Hf$_2$Ge$_2$H in Amm2, No. 38 | r2SCAN | mean atomic volume 14.9 Å^3/atom
FeRhSn$_4$ in I422, No. 97 | r2SCAN+SOC | Fe orbital magnetic moment (spin quantization axis along c) 0.068 μ_B | Rh orbital magnetic moment (spin quantization axis along c) 0.011 μ_B